Within r2SCAN+rVV10 with HSE06 band edges, a substitutional Fe impurity at the Zn site in MoO₆TeZn (P2₁2₁2) is found to have a zero-phonon transition energy for hole capture by the q = 0 defect of 2.61 eV, a lattice relaxation energy for hole capture by the 0 charge state of 0.68 eV, an average phonon energy for hole capture in charge state 0 of 69 meV, a lower bound on the HR factor for hole capture at charge 0 of 9.8, a classical barrier for nonradiative hole capture in charge state 0 of 1.39 eV and an Eem (radiative h⁺ capture, initial charge 0) of 1.93 eV.
Within r2SCAN with HSE06 band edges, interstitial Si in X2-yttrium oxyorthosilicate (C2/c) is found to have a zero-phonon transition energy for hole capture by the q = -2 defect of 5.02 eV and a free-to-bound emission linewidth at room temperature (hole capture in charge state -2) of 0.67 eV.
Within r2SCAN+rVV10 with HSE06 band edges, antisite Ga on the Ag sublattice in ordered AgGa₀.₅Al₀.₅Se₂ (I-4) (Wyckoff position 2a (0, 0, 0)) (remark: further charges may be stable) is found to have a zero-phonon transition energy for hole capture by the q = +1 defect of 1.01 eV, a lattice relaxation energy for hole capture by the +1 charge state of 0.49 eV, an average phonon energy for hole capture in charge state +1 of 20 meV, a lower bound on the HR factor for hole capture at charge +1 of 24.4, a classical barrier for nonradiative hole capture in charge state +1 of 0.14 eV and an Eem (radiative h⁺ capture, initial charge +1) of 0.52 eV.
S vacancy in AgMg2InS4 (I-42m) was studied in r2SCAN with HSE06 band edges (remark: further charges may be stable), where its E_ZPL (electron capture, initial charge +2) equals 1.54 eV, its dFC (electron capture, initial charge state +2) equals 1.30 eV, its mean phonon energy Eph for capture of an electron by the +2 charge state equals 11 meV, its Huang–Rhys factor (lower bound) for electron capture in the +2 charge state equals 114.0 and its classical barrier height Eb for radiationless electron capture at defect charge +2 equals 0.01 eV.